First-principles data

Gd2CoAl4Ge2 (space group I4/mmm) | DFT-PBEsol | cell volume V 327.3 Å³ | number of formula units Z 2
CuBe2AlTe4 (space group I-4) | r²SCAN+rVV10 | cell volume V (Z = 2) 393.8 Å³
tetragonal W3MoO12 (space group P4/mmm) | DFT-PBEsol | cell volume V (16 atoms) 220.1 Å³
shandite-type Ni3Sn2S2 (space group R-3m) | MACE-MPA-0 (machine-learned potential) | cell volume V (hexagonal axes) 345.1 Å³ | number of atoms in the cell 21
In4N3Sb (space group Pm) | DFT-r2SCAN | cell volume V 155.3 Å³ | number of atoms in the cell 8 | volume per atom 19.41 Å³
monoclinic GeSnS2Se2 (space group Pm) | BEEF-vdW | cell volume V (6 atoms) 154.2 Å³
tetragonal La3Si2 (space group P4/mbm) | DFT-r2SCAN | cell volume V 282.8 Å³ | number of formula units Z 2
tetragonal CsIr2B2 (space group I4/mmm) | r²SCAN+rVV10 | cell volume V (Z = 2) 202.9 Å³ | volume per atom 20.29 Å³
rhombohedral La2(CN2)3 (space group R-3c) | DFT-r2SCAN | cell volume V (hexagonal axes, 66 atoms) 1280 Å³
orthorhombic NaCuNpSe3 (space group Cmcm) | DFT-r2SCAN | cell volume V 583.2 Å³ | number of atoms in the cell 24
triclinic HfSnPtSeS5 (space group P1) | r²SCAN+rVV10 | cell volume V (9 atoms) 204.1 Å³ | volume per atom 22.68 Å³
orthorhombic Mn2C (space group Pnnm) | DFT-HSE06 (remark: doubtful) | cell volume V 66.48 Å³ | number of formula units Z 2
triclinic MgGa2TeSe3 (space group P1) | DFT-PBEsol | cell volume V (7 atoms) 186.2 Å³
rhombohedral In5Ga2PSb6 (space group R3m) | DFT-PBEsol | cell volume V (hexagonal axes) 1324 Å³ | number of formula units Z 3
Li7Ni2Cl11 (space group C2/m) | r²SCAN+U | cell volume V (40 atoms) 757.2 Å³
rhombohedral Li2TaNbO6 (space group R-3) | DFT-PBEsol | cell volume V (hexagonal axes) 317.3 Å³ | number of atoms in the cell 30
PdAg2Ga (space group Fmmm) | DFT-r2SCAN | cell volume V 518.5 Å³ | number of atoms in the cell 32
cubic Li3Mg5 (space group Im-3m) | r²SCAN+D3(BJ) | cell volume V (16 atoms) 324.9 Å³
tetragonal TiNi5Cu2 (space group I4/mmm) | DFT-PBEsol | cell volume V (16 atoms) 176.7 Å³
cubic Cs2InAlF6 (space group Fm-3m) | DFT-r2SCAN | cell volume V 731.2 Å³ | number of formula units Z 4
NaCa4Al3O9 (space group R-3) | DFT-r2SCAN | cell volume V (hexagonal axes, Z = 6) 1372 Å³
monoclinic InB5P3As3 (space group Cm) | DFT-PBEsol | cell volume V 345.5 Å³ | number of formula units Z 2
monoclinic lithium tetrachlorogallate (LiGaCl4) (space group C2/m) | PBE+D3(BJ) | cell volume V 250.3 Å³ | number of atoms in the cell 12 | volume per atom 20.86 Å³
tetragonal MnCo2PtNi4 (space group P-4m2) | PET-OMat-S (machine-learned potential) | cell volume V (Z = 1) 93.05 Å³
tetragonal Tl2ZnGeS4 (space group I-42m) | DFT-PBEsol | cell volume V (Z = 2) 366.0 Å³
VNi12Al3 (space group P4/mmm) | DFT-r2SCAN | cell volume V 174.6 Å³ | number of atoms in the cell 16
TaPt3 (space group Fmmm) | DFT-PBEsol | cell volume V (16 atoms) 245.9 Å³
trigonal GeSi3O8 (space group P3m1) | DFT-PBE | cell volume V 218.7 Å³ | number of formula units Z 1
hexagonal Co3Ag (space group P-6m2) | DFT-PBEsol | cell volume V 48.30 Å³ | number of atoms in the cell 4
Ta9FeCoS6 (space group P-6) | DFT-PBE (remark: doubtful) | cell volume V 306.9 Å³ | number of formula units Z 1
orthorhombic BaHfCr2O7 (space group Imma) | PET-OMat-S (machine-learned potential) | cell volume V (44 atoms) 550.4 Å³ | volume per atom 12.51 Å³
orthorhombic HfTaB2 (space group Amm2) | MS-B86bl | cell volume V 95.72 Å³ | number of atoms in the cell 8